Simulation summary

Mn2CoSb (F-43m) was studied in MACE-MPA-0 (machine-learned potential), where its unit cell volume (16 atoms) equals 218.6 Å³.

AlLiO2 (P41212, #92) was studied in DFT (PBEsol), where its cell volume V equals 167.8 Å³ and its number of atoms in the cell equals 16.